Computed values

Q: What does hybrid DFT (HSE06) give for Hg4CdSe5 in I-4m2 (temperature: 300)?
A: The relative contribution of four-phonon processes to the scattering of heat-carrying modes at 300 K, from the Boltzmann transport equation with HSE06 is 39.0 % and the MFP below which phonons contribute 50% of κ_lat at 300 K (HSE06, BTE) is 46.2 nm.

Task: estimate the hybrid DFT (HSE06) result for Hg3SeS2 in Cc (temperature: 300).
Answer: relative contribution of four-phonon processes to the scattering of heat-carrying modes at 300 K, from the Boltzmann transport equation with HSE06 45.0 % and MFP below which phonons contribute 50% of κ_lat at 300 K (HSE06, BTE) 15.2 nm